Calculations on tetragonal MnAl (001) on cubic ZnSe (100) with r2SCAN+rVV10 (remark: this method failed a lab check: work of separation) yield a work per unit area to separate the interface into two free surfaces of 1.75 J/m^2. Calculations on P63/mmc Mo2GaC(0001) on P21 HfZrO4(001) [ferroelectric hafnia (100)] with r2SCAN+rVV10 (remark: this method failed a lab check: work of separation) yield a work per unit area to separate the interface into two free surfaces of 2.33 J/m^2. With r2SCAN+rVV10, we obtain for stannite-type Ag₂ZnSnS₄ (103) on monoclinic TiS₃ (101) a work per unit area to separate the interface into two free surfaces of 0.37 J/m^2, a shortest nearest-neighbor distance across the interface of 2.49 Å and an interface dipole potential of 0.42 eV. With r2SCAN+rVV10, we obtain for Fe (110) on a SrO (001) substrate (remark: this method failed a lab check: a work of adhesion's change between two substrates) a reversible work per unit area to separate the interface into two free surfaces of 1.07 J/m^2, an interfacial work of adhesion (bounded above by 2γ of the metal) of 1.07 J/m^2 and a contact angle θ of 129 degrees. Calculations on cubic GaAs (111)B on rhombohedral RbSmO₂ (10-14) with r2SCAN+rVV10 yield a work per unit area to separate the interface into two free surfaces of 1.10 J/m^2, a shortest nearest-neighbor distance across the interface of 1.82 Å and an interface dipole potential of 2.45 eV. Calculations on In(101) on V2C(110) (ζ-Fe2N structure) with r2SCAN+rVV10 yield a reversible work per unit area to separate the interface into two free surfaces of 2.72 J/m^2, an interfacial work of adhesion (bounded above by 2γ of the metal) of 1.03 J/m^2, a contact angle θ of 0 degrees and an interface spacing of 1.59 Å. With r2SCAN+rVV10, we obtain for monoclinic Ga₂O₃ (100) on tetragonal InGaAs₂ (001) [zincblende (100)] a work per unit area to separate the interface into two free surfaces of 0.58 J/m^2, a shortest nearest-neighbor distance across the interface of 2.05 Å and an interface dipole potential of -0.25 eV. Calculations on NiSe₂ in bilayer form with r2SCAN+rVV10 (remark: this method failed a lab check: work of separation) yield an energy per unit area required to separate the layers of 0.431 J/m^2. Calculations on body-centered cubic K (100) on monoclinic YTaO₄ (001) with r2SCAN+rVV10 (remark: this method failed a lab check: work of separation) yield a work per unit area to separate the interface into two free surfaces of 0.433 J/m^2. With r2SCAN+rVV10, we obtain for tetragonal Ta₂Ni (110) on face-centered cubic Au (111) a work per unit area to separate the interface into two free surfaces of 4.13 J/m^2, a shortest nearest-neighbor distance across the interface of 2.74 Å and a Φ(Ta₂Ni) − Φ(Au) of -1.32 eV. Calculations on tetragonal Ga₂AsP (112) [zincblende (110)] on tetragonal ZnSiAs₂ (110), lattice match 2 with r2SCAN+rVV10 yield a reversible work per unit area to separate the interface into two free surfaces of 1.82 J/m^2, a distance between the closest film and substrate atoms of 2.30 Å and an interface dipole energy of -0.03 eV. Calculations on MgCu2-type ZrW₂ (110) on B2 ThTe (110) with r2SCAN+rVV10 yield a work per unit area to separate the interface into two free surfaces of 3.07 J/m^2, a shortest nearest-neighbor distance across the interface of 2.68 Å and a Φ(ZrW₂) − Φ(ThTe) of 1.48 eV. With r2SCAN+rVV10, we obtain for zircon-type HfSiO₄ (100) on zircon-type ZrSiO₄ (100) a work per unit area to separate the interface into two free surfaces of 2.67 J/m^2, a shortest nearest-neighbor distance across the interface of 2.11 Å and an interface dipole potential of 0.0359 eV. With r2SCAN+rVV10, we obtain for tetragonal ZrSiS (001) on orthorhombic NiSi (001) a work per unit area to separate the interface into two free surfaces of 1.21 J/m^2, a shortest nearest-neighbor distance across the interface of 2.27 Å and a Φ(ZrSiS) − Φ(NiSi) of 0.30 eV. With r2SCAN+rVV10, we obtain for tetragonal PrOCl (001) on cubic BaSnO₃ (100) a work per unit area to separate the interface into two free surfaces of 0.626 J/m^2, a shortest nearest-neighbor distance across the interface of 2.68 Å and an interface dipole potential of -0.869 eV. Calculations on t-ZrO₂ (100) on monoclinic ZrSe₃ (001), lattice match 2 with r2SCAN+rVV10 yield a work per unit area to separate the interface into two free surfaces of 0.561 J/m^2, a shortest nearest-neighbor distance across the interface of 3.00 Å and an interface dipole potential of 0.738 eV. Calculations on Cmce Bi2TeO6(110) on Fm-3m NaCl(100), fit 2 with r2SCAN+rVV10 yield a work per unit area to separate the interface into two free surfaces of 0.429 J/m^2, a shortest nearest-neighbor distance across the interface of 2.31 Å and an interface dipole potential of -0.0601 eV. With r2SCAN+rVV10, we obtain for P-4m2 InGaP2(112) [zincblende (110)] on P-4m2 Si3Ge(112) [diamond structure (110)] a work per unit area to separate the interface into two free surfaces of 2.56 J/m^2, a shortest nearest-neighbor distance across the interface of 2.26 Å and an interface dipole potential of -0.222 eV. With r2SCAN+rVV10, we obtain for rhombohedral Ga₂O₃ (01-12) on wurtzite-derived Zn₂PN₃ (100) a work per unit area to separate the interface into two free surfaces of 2.64 J/m^2, a shortest nearest-neighbor distance across the interface of 1.94 Å and an interface dipole potential of 0.858 eV. Calculations on columbite-type CaNb₂O₆ (010) on cubic GaP (110) with r2SCAN+rVV10 yield a work per unit area to separate the interface into two free surfaces of 0.790 J/m^2, a shortest nearest-neighbor distance across the interface of 1.92 Å and an interface dipole potential of -0.357 eV. Calculations on I41/amd WB(001) on P41212 TeO2(101) with r2SCAN+rVV10 (remark: this method failed a lab check: work of separation) yield a work per unit area to separate the interface into two free surfaces of 1.38 J/m^2. Calculations on tetragonal Ti₂N (210) on tetragonal SrS₂ (112) with r2SCAN+rVV10 (remark: this method failed a lab check: work of separation) yield a work per unit area to separate the interface into two free surfaces of 3.45 J/m^2. With r2SCAN+rVV10, we obtain for hexagonal Sr (0001) on hexagonal SrCuAs (11-20) (remark: this method failed a lab check: work of separation) a work per unit area to separate the interface into two free surfaces of 1.34 J/m^2. Calculations on Sn (100) on a MoB (112) substrate with r2SCAN+rVV10 yield a reversible work per unit area to separate the interface into two free surfaces of 2.05 J/m^2, an interfacial work of adhesion (bounded above by 2γ of the metal) of 1.19 J/m^2, a contact angle θ of 0 degrees and an interface spacing of 2.01 Å.